First-principles data

r2SCAN+rVV10 run on Pmc21 ScAlN2(010) [wurtzite (10-10)] on Fm-3m NdN(100) finished: ideal work of separation (W_sep) = 1.33 J/m^2, shortest film–substrate distance = 2.22 angstrom, interface dipole Δ = -0.651 eV
r2SCAN+rVV10 run on ZrW2(111) on a CoSn(0001) substrate finished: ideal work of separation (W_sep) = 5.18 J/m^2, shortest film–substrate distance = 2.44 angstrom, ΔΦ (ZrW2 relative to CoSn) = 0.539 eV
r2SCAN+rVV10 run on NaScO2(10-14) on a Cs2PbCl6(100) substrate finished: ideal work of separation (W_sep) = 0.177 J/m^2, shortest film–substrate distance = 2.77 angstrom, interface dipole Δ = 0.148 eV
r2SCAN+rVV10 run on GdNbO4(22-1) on a Na2O(111) substrate finished: ideal work of separation (W_sep) = 1.17 J/m^2, shortest film–substrate distance = 2.19 angstrom, interface dipole Δ = 2.42 eV
r2SCAN+rVV10 run on Pm-3m LaMg(111) on P63/mmc Hf(0001) finished: ideal work of separation (W_sep) = 2.35 J/m^2, shortest film–substrate distance = 3.11 angstrom, ΔΦ (LaMg relative to Hf) = -2.20 eV
r2SCAN+rVV10 run on MgBr2(0001) on a ZnO(0001)A substrate finished: ideal work of separation (W_sep) = 0.533 J/m^2, shortest film–substrate distance = 1.94 angstrom, interface dipole Δ = 0.958 eV
r2SCAN+rVV10 run on I4/mmm Ba2ZnN2(001) on Pnnm FeAs2(101) finished: ideal work of separation (W_sep) = 1.33 J/m^2, shortest film–substrate distance = 1.94 angstrom, interface dipole Δ = -4.29 eV
r2SCAN+rVV10 run on NbC(100) on a GeS(100) substrate (remark: this method failed a lab check: work of separation) finished: ideal work of separation (W_sep) = 0.76 J/m^2
r2SCAN+rVV10 run on Pnma Cr3C2(001) on R-3m Sb2Te2Se(0001) (remark: this method failed a lab check: work of separation) finished: ideal work of separation (W_sep) = 1.62 J/m^2
r2SCAN+rVV10 run on SrRuO3(010) on an Y3Ge5(011) substrate finished: ideal work of separation (W_sep) = 4.25 J/m^2, shortest film–substrate distance = 2.13 angstrom, ΔΦ (SrRuO3 relative to Y3Ge5) = 1.92 eV
r2SCAN+rVV10 run on Na(110) on a WTe2(001) substrate finished: ideal work of separation (W_sep) = 0.733 J/m^2, shortest film–substrate distance = 3.06 angstrom, ΔΦ (Na relative to WTe2) = -1.79 eV
r2SCAN+rVV10 run on CuInSe2(101) on a La2O2Te(103) substrate finished: ideal work of separation (W_sep) = 0.57 J/m^2, shortest film–substrate distance = 2.14 angstrom, interface dipole Δ = 1.10 eV
r2SCAN+rVV10 run on ScAs(100) on a ZnSe(110) substrate (remark: this method failed a lab check: work of separation) finished: ideal work of separation (W_sep) = 0.78 J/m^2
r2SCAN+rVV10 run on Sr(111)/HfN(110) (rock salt type) interface finished: separation work = 2.26 J/m^2, work of adhesion (capped at twice the metal surface energy) = 0.859 J/m^2, wetting angle θ = 0 deg, interfacial distance = 2.14 angstrom
r2SCAN+rVV10 run on rhombohedral MoS2(0001) on a Rb3AuO(110) substrate finished: ideal work of separation (W_sep) = 0.38 J/m^2, shortest film–substrate distance = 3.25 angstrom
r2SCAN+rVV10 run on Fm-3m CaO(100) on P-3m1 BaMg2Bi2(10-11) finished: ideal work of separation (W_sep) = 0.554 J/m^2, shortest film–substrate distance = 2.04 angstrom, interface dipole Δ = -1.69 eV
r2SCAN+rVV10 run on Pb(111)/Ta2C(01−12) (anti-CdI2 type) interface finished: separation work = 2.31 J/m^2, work of adhesion (capped at twice the metal surface energy) = 0.931 J/m^2, wetting angle θ = 0 deg, interfacial distance = 1.97 angstrom
r2SCAN+rVV10 run on Fm-3m Al(100) on P4/nmm AgLaOS(102) (remark: this method failed a lab check: work of separation) finished: ideal work of separation (W_sep) = 1.39 J/m^2
r2SCAN+rVV10 run on I4/mcm Pt3Ge(101) on P-3m1 BaMg2Sb2(0001) (remark: this method failed a lab check: work of separation) finished: ideal work of separation (W_sep) = 1.81 J/m^2
r2SCAN+rVV10 run on I-42d CdSiAs2(110) on I-42d AgAlS2(110) finished: ideal work of adhesion = 0.64 J/m^2, shortest cross-interface distance d_min = 2.17 angstrom, interface dipole Δ = -0.62 eV
r2SCAN+rVV10 run on AlB2-type YSi2(10-11) on a Nb3Sn(100) substrate finished: ideal work of separation (W_sep) = 3.17 J/m^2, shortest film–substrate distance = 2.48 angstrom, ΔΦ (YSi2 relative to Nb3Sn) = 0.48 eV
r2SCAN+rVV10 run on Ni3P(100) on a Rh2S3(100) substrate (remark: this method failed a lab check: work of separation) finished: ideal work of separation (W_sep) = 2.25 J/m^2
r2SCAN+rVV10 run on P2/c NiWO4(120) on P-1 HfZrO4(001) [baddeleyite (001)] finished: ideal work of separation (W_sep) = 1.34 J/m^2, shortest film–substrate distance = 1.96 angstrom, interface dipole Δ = 0.46 eV
r2SCAN+rVV10 run on bcc W(100) on a TaN(10-10) [P-6m2] substrate finished: ideal work of separation (W_sep) = 3.99 J/m^2, shortest film–substrate distance = 2.05 angstrom
r2SCAN+rVV10 run on Mo(110)/Al-ended V2AlC(0001) (211 MAX type) interface (remark: this method failed its lab check) finished: separation work = 4.70 J/m^2, work of adhesion (capped at twice the metal surface energy) = 4.70 J/m^2, wetting angle θ = 67 deg
r2SCAN+rVV10 run on P63/mmc C(0001) on Fddd InOF(100) (remark: this method failed a lab check: work of separation) finished: ideal work of separation (W_sep) = 0.33 J/m^2
r2SCAN+rVV10 run on Os(0001)/Si-ended La2SiO5(010) (X1 oxyorthosilicate type) interface (remark: this method failed a lab check: a work of adhesion's change between two substrates) finished: separation work = 1.14 J/m^2, work of adhesion (capped at twice the metal surface energy) = 1.14 J/m^2, wetting angle θ = 134 deg
r2SCAN+rVV10 run on BaF2(111) on a MoO3(100) substrate finished: ideal work of separation (W_sep) = 0.246 J/m^2, shortest film–substrate distance = 2.88 angstrom, interface dipole Δ = -0.0823 eV
r2SCAN+rVV10 run on Pt3Sn(111)/V-ended VB2(0001) (aluminium diboride type) interface finished: separation work = 4.57 J/m^2, wetting angle θ = 0 deg, interfacial distance = 2.23 angstrom
r2SCAN+rVV10 run on SrTe(100) on a SiGe(110) substrate finished: ideal work of separation (W_sep) = 0.505 J/m^2, shortest film–substrate distance = 2.67 angstrom, interface dipole Δ = -1.40 eV
r2SCAN+rVV10 run on Nb3S4(11-20) on a CsN3(100) substrate (remark: this method failed a lab check: work of separation) finished: ideal work of separation (W_sep) = 0.42 J/m^2
r2SCAN+rVV10 run on Nb3Au(110) on a TiPtGe(110) substrate (remark: this method failed a lab check: work of separation) finished: ideal work of separation (W_sep) = 3.97 J/m^2